Computed values

DFT (r2SCAN) predicts that nickel aluminum oxide (Ni₂AlO₄) (space group Fd3̄m) (remark: the magnetic order is undecided) has a net magnetization of 0.43 μ_B/atom.

DFT (r2SCAN) predicts that titanium gold nitride (Ti₃AuN) (space group Pm3̄m) ((001) biaxial strain, ε = +3%) has a net magnetization of 0.22 μ_B/atom.

DFT (r2SCAN) gives lanthanum manganese carbide (LaMn₂C₂) (space group I4/mmm) a net magnetization of 0.64 μ_B/atom.

PBEsol+SOC predicts that LiPr2O3H (space group Immm) has a net magnetization of 0.56 μ_B/atom.